DFT results

DFT-r2SCAN gives Zn8Al (I4/mmm) a density of electronic states at εF of 0.24 per eV per atom.
DFT-r2SCAN predicts that Rh4CuAl5 (P4/mmm) has a density of electronic states at εF of 0.21 per eV per atom.
DFT-r2SCAN predicts that K4Pa3SnO12 (Im-3m) has a density of electronic states at εF of 0.71 per eV per atom.
DFT-r2SCAN gives YScHf (Cmcm) a density of electronic states at εF of 1.24 per eV per atom.
DFT-r2SCAN gives CaNi4Ag (F-43m) a density of electronic states at εF of 0.73 per eV per atom.
DFT-r2SCAN gives CoV3S6 (P6_322) a density of electronic states at εF of 0.44 per eV per atom.
r²SCAN+rVV10 predicts that Ba2Pt2Sb (C2/c) has a density of electronic states at εF of 0.62 per eV per atom.
DFT-r2SCAN predicts that Mn6Zn2CN (P4/mmm) has a density of electronic states at εF of 0.36 per eV per atom.
DFT-r2SCAN gives Ti3Zn2Al (P4/mmm) a density of electronic states at εF of 0.40 per eV per atom.
DFT-r2SCAN predicts that Ti2MnAu (P4/mmm) has a density of electronic states at εF of 0.60 per eV per atom.
DFT-r2SCAN predicts that Na2Pd6P (Fm-3m) has a density of electronic states at εF of 0.25 per eV per atom.
DFT-r2SCAN predicts that La3YRu2 (C2/m) has a density of electronic states at εF of 0.64 per eV per atom.